Simulation summary

ZrTaSi2 in P4/mmm / GGA-PBEsol / density 7.717 g/cm³ / mean distance to the nearest neighbour 2.597 Å / lattice constant a 3.688 Å / lattice constant c 5.194 Å / mean distance from the Si site to its 6 nearest neighbours 2.604 Å
YAlGe in P63/mmc / r²SCAN / density 5.02 g/cm³ / energy above competing phases 79 meV/atom / cohesive energy 4.51 eV/atom / states at Fermi level 0.23 per eV per atom
cubic caesium perchlorate in F-43m / r²SCAN / density 2.69 g/cm³ / energy above competing phases 90 meV/atom / cohesive energy 2.90 eV/atom [experiment: CsClO4 (Pnma): density = 3.327 g/cm³ (298 K)]
Lu4Nb2O11 in P2 / GGA-PBE / density 7.98 g/cm³ / energy above competing phases 97 meV/atom / cohesive energy 6.96 eV/atom
trigonal HgSb2Te5Tl2 in P3m1 / r2SCAN+rVV10 / density 7.34 g/cm³ / energy above competing phases 19 meV/atom / cohesive energy 2.56 eV/atom
tetragonal Al2O6Te in P42/mnm / r²SCAN / density 5.32 g/cm³ / energy above competing phases -128 meV/atom / cohesive energy 5.32 eV/atom
orthorhombic B5Re2ScW2 in Cmcm / r²SCAN / density 13.38 g/cm³ / cohesive energy 7.02 eV/atom / states at Fermi level 0.31 per eV per atom
PbLuAuS3 in Cmc21 / rev-vdW-DF2 / density 7.78 g/cm³
Li3AuS2 in Ibam / r2SCAN+rVV10 / density 4.64 g/cm³ / energy above competing phases -4 meV/atom / cohesive energy 3.63 eV/atom
rocksaline MgN2W / r²SCAN / density 10.13 g/cm³ / energy above competing phases -198 meV/atom / cohesive energy 5.89 eV/atom
hexagonal CaF6Th in P-6 / r²SCAN / density 5.41 g/cm³ / cohesive energy 6.02 eV/atom
trigonal Co5H in P-3m1 / r²SCAN / density 8.81 g/cm³ / cohesive energy 4.28 eV/atom / states at Fermi level 0.84 per eV per atom
Ta7W9Mo2 in P-3m1 / r²SCAN / density 17.32 g/cm³ / cohesive energy 7.84 eV/atom / states at Fermi level 0.43 per eV per atom
tetragonal Bi2Hf2IrRh in P-4m2 / r2SCAN+rVV10 / density 13.71 g/cm³ / cohesive energy 6.03 eV/atom
Ca2RhOsO6 in P21/c / r²SCAN / density 6.81 g/cm³ / energy above competing phases 7 meV/atom / cohesive energy 5.50 eV/atom
Y6FeSb2 in P-62m / r²SCAN / density 5.58 g/cm³ / energy above competing phases 18 meV/atom / states at Fermi level 0.63 per eV per atom